{"formula": "Sn4Se5S3", "sg": "Cm", "xc": "PET-MAD-S 1.6+D3(BJ) (machine-learned potential)", "unit cell volume [Å³]": 597.8, "number of formula units Z": 2, "volume per atom [Å³]": 24.91}
{"formula": "Ti2TaGe2C2", "sg": "P-3m1", "xc": "r2SCAN", "unit-cell volume (Z = 1) [Å³]": 94.71}
{"formula": "rhombohedral CuSbS3", "sg": "R-3", "xc": "HSE06+D3", "cell volume (hexagonal axes, 30 atoms) [Å³]": 585.3}
{"formula": "tetragonal RuNi2Si2", "sg": "I4/mmm", "xc": "PBEsol", "unit cell volume [Å³]": 120.8, "number of formula units Z": 2, "volume per atom [Å³]": 12.08}